According to AMSET without the carriers' screening of phonons (r²SCAN's bands fitted to HSE06's, with spin-orbit coupling), HgCd4Te5 [#160] has a μn at 600 K from AMSET of 324 cm2/V·s, an AMSET thermopower at n = 10¹⁹ cm⁻³ and T = 600 K of -107 μV K⁻¹, an electron mobility μe at 600 K along the second-highest-mobility axis (AMSET) of 367 cm2/V·s, a polar optical phonon scattering rate of electrons in the pure crystal at 600 K of 52.0 per ps, a relative contribution of polar optical phonons to electron scattering in the pure crystal at 600 K of 95 % and a σ (AMSET, ne = 10¹⁹ cm⁻³, T = 600 K) of 315 S/cm. According to AMSET without the carriers' screening of phonons (r²SCAN's bands fitted to HSE06's, with spin-orbit coupling), Sr3LaBi3 [#198] (temperature: 600, bands: hse06, carriers: electrons, doping: 19) has a μn at 600 K from AMSET of 3 cm2/V·s, an electron mobility μe at 600 K along the second-highest-mobility axis (AMSET) of 3 cm2/V·s, a relative contribution of polar optical phonons to electron scattering in the pure crystal at 600 K of 95 %, a polar optical phonon scattering rate of electrons in the pure crystal at 600 K of 216.3 per ps, an electron mobility at n = 10¹⁹ cm⁻³ and 600 K (AMSET) of 3 cm2/V·s and a σ (AMSET, ne = 10¹⁹ cm⁻³, T = 600 K) of 5 S/cm. At the AMSET without the carriers' screening of phonons (r²SCAN's bands fitted to HSE06's, with spin-orbit coupling) level, Zn2GeSiN4 [#4] shows a μn at 600 K from AMSET of 79 cm2/V·s, a maximum n-type power factor at 600 K (AMSET) of 3.5 μW/(cm K²), an AMSET thermopower at n = 10¹⁹ cm⁻³ and T = 600 K of -200 μV K⁻¹, a peak n-type ZT at 600 K with an assumed lattice thermal conductivity of 0.18, an electron mobility μe at 600 K along the second-highest-mobility axis (AMSET) of 80 cm2/V·s and a polar optical phonon scattering rate of electrons in the pure crystal at 600 K of 70.3 per ps.